Computed values

Within DFT (r2SCAN), orthorhombic C3Nb2W2 (Imm2) is found to have a crystal density of 11.73 g cm⁻³, a mean distance to the closest neighbouring atom of 2.127 angstrom, a cell length a of 4.366 angstrom, a length of lattice vector b of 4.406 angstrom, a cell parameter along the c axis of 8.673 angstrom and an average distance from the Nb site to its first coordination shell of 2.186 angstrom.
Li2GaO2F (P-3m1) was studied in DFT (PBEsol), where its lowest zone-centre optic mode frequency (negative when imaginary) equals 128.9 1/cm, its average ε∞ equals 3.134, its average lattice thermal conductivity at 300 K equals 7.755 W m⁻¹ K⁻¹, its in-plane (⊥ c) lattice thermal conductivity at 300 K equals 9.966 W m⁻¹ K⁻¹, its lattice thermal conductivity κL along c at 300 K equals 3.333 W m⁻¹ K⁻¹ and its lattice thermal conductivity (κxx + κyy + κzz)/3 at 300 K with one isotope per element equals 7.812 W m⁻¹ K⁻¹.
hexagonal Ag2Rb (P6/mmm) was studied in r2SCAN+rVV10, where its polarization-dependent reflectance difference (633 nm) equals 37 points.
CrV2Te6 (C2/m) was studied in r2SCAN+rVV10, where its calculated band-gap energy equals 0.00 eV.